[r2SCAN] Cs2AuCl4 (P-1): r2SCAN plasma frequency anisotropy ωp,max/ωp,mid = 13.8